Computed values

amorphous SiO0.69N0.88 by r2SCAN+rVV10 (remark: a learned potential made the glass) => phonon entropy at 300 K 1.32 k_B per atom, ZPE 109 meV/atom
amorphous Si0.13C0.58N0.06H0.23 (ρ = 2.253 g/cm³) by r2SCAN+rVV10 (remark: a learned potential made the glass) => phonon entropy at 300 K 0.817 k_B per atom, ZPE 179 meV/atom
amorphous SiO2-La2O3-B2O3 (molar ratio 75.8:18.6:5.6) by r2SCAN+rVV10 (remark: a learned potential made the glass) => phonon entropy at 300 K 2.09 k_B per atom, ZPE 91.7 meV/atom
amorphous Ta2O5-TiO2 (molar ratio 53.8:46.2) by r2SCAN+rVV10 (remark: a learned potential made the glass) => phonon entropy at 300 K 2.33 k_B per atom, ZPE 72.7 meV/atom
amorphous SnO2-In2O3-Ga2O3-ZnO (molar ratio 50.3:15.5:13.5:20.6) by r2SCAN+rVV10 (remark: a learned potential made the glass) => phonon entropy at 300 K 2.49 k_B per atom, ZPE 65.8 meV/atom
amorphous ZrO2-doped SiO2 (23 mol% ZrO2) by r2SCAN+rVV10 (remark: a learned potential made the glass) => phonon entropy at 300 K 1.86 k_B per atom, ZPE 96.1 meV/atom
amorphous ZnO-In2O3-SnO2-Ga2O3 (molar ratio 62.4:12.7:22:2.9) by r2SCAN+rVV10 (remark: a learned potential made the glass) => phonon entropy at 300 K 2.69 k_B per atom, ZPE 61.0 meV/atom
amorphous ZnO-In2O3-Ga2O3 (20.8 mol% In2O3 and 18.1 mol% Ga2O3, balance ZnO) by r2SCAN+rVV10 (remark: a learned potential made the glass) => phonon entropy at 300 K 2.66 k_B per atom, ZPE 61.8 meV/atom